* monoclinic Ge2SiO6 (C2): DFT-HSE06 E (HSE06) 78 GPa, shear elastic modulus 33.4 GPa, bulk modulus calculated with the HSE06 hybrid functional 39 GPa